Computed values

With r²SCAN, we obtain for ScSe deposited on GaN (0001) an interfacial energy per unit area (γ_int) of -0.22 J/m^2.

With r²SCAN, we obtain for HfTi8 (space group I4/mmm, no. 139) a magnetic moment per atom of 0.00 Bohr magnetons per atom.

With r²SCAN, we obtain for Ti4CoNiAs2 (space group Pm, no. 6) a formation enthalpy of -0.71 eV/atom.

Calculations on TaNbInGe (space group P-3m1, no. 164) with HSE (remark: doubtful: it relaxed to a cell whose proportions differ from the given one's by over 8%) yield a softest optical mode frequency at q = 0 (negative if unstable) of 64.96 cm⁻¹.

Calculations on Fd-3m C(100) on Fm-3m BaO(100), fit 2 with r2SCAN+rVV10 yield a shortest interfacial contact distance of 2.88 angstrom.

Calculations on the complex formed by substitutional Sn and substitutional Te in diamond cubic elemental silicon with r²SCAN yield a (+2/+1) defect level above the top of the valence band of 0.44 eV and a (+1/0) defect level above the top of the valence band of 0.70 eV.

With r2SCAN+rVV10, we obtain for MgInAlTe4 (space group I-4) a F_vib including zero-point energy at 50 K of 26 meV per atom, a F_vib including zero-point energy at 100 K of 19 meV per atom, a F_vib including zero-point energy at 200 K of -7 meV per atom, a F_vib including zero-point energy at 298 K of -44 meV per atom, a F_vib including zero-point energy at 600 K of -199 meV per atom and a F_vib including zero-point energy at 1000 K of -466 meV per atom.

With r2SCAN+U, we obtain for PbNi2GeO6 (space group R3) an electric field gradient Vzz at Pb of 15.1 ×10²¹ V/m², an electric field gradient asymmetry η at the lead nucleus of 0.00, an electric field gradient Vzz at Ge of 2.41 ×10²¹ V/m², an electric field gradient asymmetry η at the germanium nucleus of 0.00, a magnitude of the Ge quadrupole coupling constant of 11.4 MHz and a frequency of the uppermost Ge NQR line of 1.90 MHz.

Calculations on P21 HfZrO4(10-2) on I41/amd Mo2N(101), which rearranged with r2SCAN+rVV10 (remark: this method missed its lab check) yield a zero-frequency relative permittivity of the film's bulk crystal in the out-of-plane direction of 20.7 and a bulk high-frequency dielectric constant of the film material along the film normal of 4.86.

With r2SCAN+rVV10, we obtain for C5H6N4OS (space group C2/c, no. 15) an electron density-of-states effective mass of 2.6 mₑ, a Nc at 300 K of 1e+20 per cm³, an energy of the next conduction band above the lowest one of 0.03 eV, a hole effective mass mh* of 11 mₑ, a hole density-of-states effective mass of 6.9 mₑ and an effective density of states in the valence band at 300 K of 4.5e+20 per cm³.

With r²SCAN, we obtain for V2Cr2C3 (space group Cmcm, no. 63) a formation enthalpy of -0.26 eV/atom.

Calculations on ZnAlAsSe (space group Pmn21, no. 31) with r2SCAN+rVV10 yield a formation enthalpy of -0.72 eV/atom.

With r²SCAN, we obtain for Y3ScO6 (space group R-3, no. 148) (300 K) a κph of 13 W m⁻¹ K⁻¹, a kL (no isotope scattering) of 13 W m⁻¹ K⁻¹, a κL at 100 nm grain size of 6.5 W m⁻¹ K⁻¹, a phononic thermal diffusivity of 5.4 mm²/s, a ρc_v of 2.34 MJ/(m³ K) and a heat-capacity-weighted anharmonic phonon linewidth as a percentage of frequency of 1.4.

With r²SCAN, we obtain for Ca4PtZn (space group C2/c, no. 15) a mean atoms-in-molecules (AIM) charge on Ca of 1.20 e, a mean atoms-in-molecules (AIM) charge on Pt of -2.36 e and a mean atoms-in-molecules (AIM) charge on Zn of -2.42 e.

Calculations on Mo3Ga deposited on c-BN (001) with r2SCAN with HSE06 band edges (remark: this method failed its lab check) yield a barrier height ΦBn of 3.83 eV and a barrier height ΦBp of 1.95 eV.

Calculations on BaLaCu2As2 (space group P-3m1, no. 164) with r²SCAN yield a colour parameter L* of 72, an a* coordinate in CIELAB color space of 2, a b* (CIELAB color) of 7 and a CIELAB chroma of 8.

Calculations on rock-salt cadmium monoxide with r²SCAN yield a shear elastic modulus of 53 GPa and a Young's modulus of 143 GPa.

With DD-RSH-CAM, we obtain for interstitial Ta in 4H-carborundum a (+5/+4) defect level above the top of the valence band of 0.10 eV, a (+5/+4) defect level below the bottom of the conduction band of 3.26 eV, a (+4/+3) defect level above the top of the valence band of 0.40 eV, a (+4/+3) defect level below the bottom of the conduction band of 2.95 eV, a (+3/+2) defect level above the top of the valence band of 1.23 eV and a (+3/+2) defect level below the bottom of the conduction band of 2.12 eV.

Calculations on Nb2Co2GaSb (space group I-42d, no. 122) with r²SCAN yield a frequency of the highest phonon mode of 329 cm⁻¹, a highest zone-centre LO frequency of 329 cm⁻¹, an arithmetic mean of the phonon frequencies of 204 cm⁻¹, a Debye temperature from the mean phonon frequency of 391 K, a largest phonon DOS gap of 0 cm⁻¹ and a vibrational energy at 0 K of 37.9 meV per atom.

With r2SCAN+rVV10, we obtain for KPt2Se3 (space group R-3m, no. 166) an in-plane (ab) electron effective mass of 0.32 mₑ and an effective mass of electrons along the crystallographic c axis of 0.53 mₑ.

With r2SCAN+rVV10, we obtain for amorphous Ge8Se52Te40 (remark: a learned potential made the glass) a harmonic specific heat at 100 K of 0.196 J/g·K, a harmonic specific heat at 150 K of 0.223 J/g·K, a harmonic specific heat at 200 K of 0.235 J/g·K, a harmonic specific heat at 250 K of 0.242 J/g·K, a harmonic specific heat at 300 K of 0.246 J/g·K and a harmonic specific heat at 400 K of 0.249 J/g·K.

With PET-OMat, harmonic, on a structure that the potential relaxed and DFT didn't, we obtain for SrCu3O3 (space group Cmmm) a lowest Γ-point optical phonon frequency from a machine-learned potential (negative if imaginary) of 9 cm⁻¹, a highest Γ-point phonon frequency without LO-TO splitting (machine-learning potential) of 588 cm⁻¹, a minimum phonon frequency over cell-doubling q-points with a machine-learned interatomic potential (negative values denote imaginary frequencies) of 4 cm⁻¹, a most negative phonon frequency (MLIP, 0 if no imaginary modes) of 0 cm⁻¹, a phonon ω_max (MLIP) of 588 cm⁻¹ and a first moment of the normalised phonon DOS from a machine-learned potential of 242 cm⁻¹.

With r²SCAN, we obtain for NbMoCo (space group Cm, no. 8) a V/N of 14.7 Å³ per atom.

Calculations on an Al substitutional on Ge in Mg6GeO8 (space group Fm-3m, no. 225) with r2SCAN with HSE06 band edges (remark: further charges may be stable) yield an emission FWHM at 300 K for electron capture in charge state 0 of 0.80 eV.

With r²SCAN, we obtain for Ta6CrFe5 (space group Cmmm, no. 65) a density of electronic states at εF of 0.59 per eV per atom.

With PBEsol+D3(BJ), we obtain for CsAgHgSe2 (space group I-4m2, no. 119) a direction-averaged hole mass mh (harmonic mean) of 0.252 mₑ.

With r2SCAN+rVV10, we obtain for BiVO4 (010) (Pbcn) with a GdScO3 (110) (Pnma) overlayer a work of interfacial separation of 1.45 J/m^2, a shortest interfacial contact distance of 1.80 angstrom and an interface dipole of -0.47 eV.

With r²SCAN, we obtain for Ca8PtAg2 (space group Cm, no. 8) a formation enthalpy of -0.29 eV/atom.

With r²SCAN, we obtain for Ca2AgZn (space group P21/m, no. 11) a compression modulus of 36 GPa.

Calculations on α-SnSe (space group Pnma) (+2.25% shear strain between [100] and [001]) with r2SCAN+rVV10 yield an average electron effective mass of 0.22 mₑ.

Calculations on HfGeSi2O8 (space group Immm, no. 71) with r²SCAN yield a ρ of 6.438 g/cm^3, an average nearest-neighbor distance of 1.824 angstrom, a unit cell dimension a of 5.755 angstrom, a length of lattice vector b of 6.150 angstrom and a c-axis length of 6.345 angstrom.

Calculations on La2YScO6 (space group P-6m2) with SOGGA yield a direction-averaged hole mass mh (harmonic mean) of 1.519 mₑ.